Simulation summary

## Rh2AuZn3 (space group Cmmm)
SevenNet-l3i5 (machine-learned potential) results
unit cell volume (12 atoms): 175.7 Å³

## HgMg₄Se₂Te₃ (space group R3m)
r²SCAN results
cell volume V (hexagonal axes): 931.4 Å³
number of formula units Z: 3

## AgCu₂TaSe₄ (space group P-42m)
r²SCAN results
volume of the conventional unit cell: 199.4 Å³
number of atoms in the cell: 8

## Fe4PdMn4 (space group I4/mmm)
r²SCAN results
conventional cell volume: 249.2 Å³
number of atoms in the cell: 18

## LaAl3C3 (space group P63/mmc)
r²SCAN results
unit cell volume: 188.6 Å³
number of formula units Z: 2

## BaMg₂Au (space group Cmcm)
vdW-DF3-opt2 results
cell volume (Z = 4): 442.9 Å³

## CaTiF₆ (calcium hexafluorotitanate) (space group Fm-3m)
r²SCAN results
volume of the unit cell (Z = 4): 563.1 Å³

## In₄S₃Te₃ (space group C2/m)
DFT-LDA results
cell volume: 527.2 Å³
number of formula units Z: 2

## HfZrSi2SeS (space group Imm2)
r²SCAN results
conventional cell volume: 429.9 Å³
number of atoms in the cell: 24

## SrAgZn (space group Imm2)
r²SCAN results
unit cell volume: 294.8 Å³
number of atoms in the cell: 12

## AgAuAl₂S₄ (space group I-4)
DFT-LDA results
cell volume: 321.0 Å³
number of atoms in the cell: 16

## CaRh₂BeB₂ (space group Cmmm)
GGA-PBE results
unit cell volume (Z = 2): 140.9 Å³
volume per atom: 11.74 Å³